DFT results

According to PBEsol+DMFT, Nb₇Mo (P4/mmm, no. 123) has a Sommerfeld parameter γ of 24.896 mJ/(mol K²). According to PBEsol+DMFT, Rh₃Pt (I4/mmm, no. 139) has a Sommerfeld parameter γ of 15.560 mJ/(mol K²). According to PBEsol+DMFT, NiAg₂In₃ (P3m1, no. 156) has a Sommerfeld parameter γ of 7.842 mJ/(mol K²). According to PBEsol+DMFT, ZrVGe (I4/mmm) has a Sommerfeld parameter γ of 5.112 mJ/(mol K²). According to PBEsol+DMFT, NbW2Re4 (I4mm) has a Sommerfeld parameter γ of 13.041 mJ/(mol K²). According to PBEsol+DMFT, HfPd₉Si₂ (P4/mmm, no. 123) has a Sommerfeld parameter γ of 6.12 mJ/(mol K²). According to PBEsol+DMFT, Ti3Si (Pm-3n) has a Sommerfeld parameter γ of 17.348 mJ/(mol K²). At the PBEsol+DMFT level, Zr₂FeZn (Cmmm, no. 65) shows a Sommerfeld parameter γ of 18.904 mJ/(mol K²). At the PBEsol+DMFT level, V₄FeIr₅ (P4/mmm, no. 123) shows a Sommerfeld parameter γ of 57.50 mJ/(mol K²). According to PBEsol+DMFT, Ti₆N (P3̄1m, no. 162) (+0.5% isotropic strain within the (0001) plane) has a Sommerfeld parameter γ of 19.124 mJ/(mol K²). According to PBEsol+DMFT, TiMoSe₄ (Cmm2, no. 35) has a Sommerfeld parameter γ of 11.358 mJ/(mol K²). At the PBEsol+DMFT level, V₂RhPt (P4/mmm, no. 123) shows a Sommerfeld parameter γ of 11.940 mJ/(mol K²). At the PBEsol+DMFT level, ordered Ta₁.₅Nb₀.₅Mo (P4/mmm, no. 123) shows a Sommerfeld parameter γ of 7.764 mJ/(mol K²). According to PBEsol+DMFT, Ta2TiFe3As3 (Amm2) has a Sommerfeld parameter γ of 48.609 mJ/(mol K²). According to PBEsol+DMFT, CoNiCd₂ (P4/mmm, no. 123) has a Sommerfeld parameter γ of 11.504 mJ/(mol K²). At the PBEsol+DMFT level, the (10-10) surface of Rh3Sn (P63/mmc) (4.8 Å film) shows a Sommerfeld parameter γ of 13.344 mJ/(mol K²).